Calculated properties

With r²SCAN+D3(BJ), we obtain for Ta9As2Te16 (P1) (far pair) (remark: doubtful: the cells may differ in a second way, such as a distortion that only some of them made, so their differences needn't come from the stated change) a defect pairing energy (negative when pairing is favourable) of 0.119 eV.
With GGA-PBEsol, we obtain for Cd6SnSi5P9As3 (P1) (middle pair) a defect pairing energy (negative when pairing is favourable) of -0.068 eV.